AuNb₄Te₈ (space group R3̄m, #166) by r2SCAN+rVV10 -> nearest neighbours (Nb–Te) 2.80 Å, nearest neighbours (Au–Te) 2.91 Å
O₁₅P₅Pb₂Rb (space group Pc, #7) by r²SCAN -> nearest neighbours (P–O) 1.48 Å, nearest neighbours (Pb–O) 2.41 Å, nearest neighbours (Rb–O) 2.86 Å
AuHgMgSc (space group F4̄3m, #216) by r²SCAN -> nearest neighbours (Mg–Au) 2.93 Å, nearest neighbours (Mg–Hg) 2.93 Å, nearest neighbours (Sc–Au) 2.93 Å
Sc3ZrCo (space group C2/m) by r²SCAN -> nearest neighbours (Sc–Co) 2.64 Å, nearest neighbours (Zr–Zr) 3.08 Å
Ba₂FeO₆Te (space group I4/mmm, #139) by r2SCAN+U -> nearest neighbours (Te–O) 1.93 Å, nearest neighbours (Fe–O) 2.04 Å, nearest neighbours (Ba–O) 2.88 Å
SnTe₂ (space group R3̄m, #166) by r2SCAN+rVV10 -> nearest neighbours (Sn–Te) 2.97 Å
Al₃PdSi₂Sr₃ (space group P6̄2m, #189) by r²SCAN -> nearest neighbours (Al–Si) 2.82 Å, nearest neighbours (Pd–Al) 2.83 Å, nearest neighbours (Sr–Pd) 3.03 Å
Nb3Co5B2 (space group P4/mbm) by r²SCAN -> nearest neighbours (Co–B) 2.08 Å, nearest neighbours (Nb–Co) 2.55 Å, nearest neighbours (Nb–B) 2.57 Å
Bi₂FeTb₆ (space group P6̄2m, #189) by r2SCAN+rVV10 -> nearest neighbours (Tb–Fe) 2.86 Å, nearest neighbours (Tb–Bi) 3.27 Å
Cu₂Pt (space group C2/m, #12) by r²SCAN -> nearest neighbours (Pt–Cu) 2.56 Å, nearest neighbours (Cu–Cu) 2.59 Å
Br₅HgRbSr (space group C2/c, #15) by r2SCAN+rVV10 -> nearest neighbours (Hg–Br) 2.62 Å, nearest neighbours (Sr–Br) 2.92 Å, nearest neighbours (Rb–Br) 3.33 Å
BaBi₂Pd₅ (space group Immm, #71) by r²SCAN -> nearest neighbours (Pd–Bi) 2.70 Å, nearest neighbours (Pd–Pd) 2.72 Å, nearest neighbours (Ba–Pd) 3.42 Å
Ga₂MnPd₉ (space group P4/mmm, #123) by r²SCAN -> nearest neighbours (Pd–Ga) 2.72 Å, nearest neighbours (Pd–Pd) 2.72 Å, nearest neighbours (Mn–Pd) 2.75 Å
Ti5RuPd4 (space group P4/mmm) by r²SCAN -> nearest neighbours (Ti–Ru) 2.61 Å, nearest neighbours (Ti–Pd) 2.72 Å
C₁₆H₁₂Cl₃FeN₂O₂ (space group P1̄, #2) by r2SCAN+rVV10 -> nearest neighbours (Fe–Cl) 2.32 Å
GaO₆Sr₂V (space group Fm3̄m, #225) by r²SCAN -> nearest neighbours (V–O) 1.88 Å, nearest neighbours (Ga–O) 1.97 Å, nearest neighbours (Sr–O) 2.72 Å
Mn2Pd3O8 (space group C2/m) by r2SCAN+U -> nearest neighbours (Pd–O) 1.98 Å, nearest neighbours (Mn–O) 2.01 Å
Co₂Y₂Zr (space group Immm, #71) by r²SCAN -> nearest neighbours (Co–Co) 2.28 Å, nearest neighbours (Zr–Co) 2.57 Å, nearest neighbours (Y–Co) 2.90 Å
MnSb3(PO4)6 (space group P1) by r2SCAN+U -> nearest neighbours (P–O) 1.48 Å, nearest neighbours (Mn–O) 1.93 Å, nearest neighbours (Sb–O) 1.93 Å
AgCu2SnF8 (space group C2/m) by r²SCAN -> nearest neighbours (Cu–F) 1.92 Å, nearest neighbours (Sn–F) 1.98 Å, nearest neighbours (Ag–F) 2.27 Å
MoW₃ (space group R3̄m, #166) by r²SCAN -> nearest neighbours (W–Mo) 2.74 Å, nearest neighbours (W–W) 2.74 Å
AtCa₂KO₆ (space group R3, #146) by r²SCAN -> nearest neighbours (At–O) 2.00 Å, nearest neighbours (Ca–O) 2.27 Å, nearest neighbours (K–O) 2.54 Å
NbMnRuRh (space group F-43m) by r²SCAN -> nearest neighbours (Mn–Ru) 2.69 Å, nearest neighbours (Nb–Rh) 2.69 Å, nearest neighbours (Nb–Ru) 2.69 Å
B₁₀CaO₁₉Pr₂ (space group C2, #5) by r²SCAN -> nearest neighbours (B–O) 1.34 Å, nearest neighbours (Pr–O) 2.28 Å, nearest neighbours (Ca–O) 2.34 Å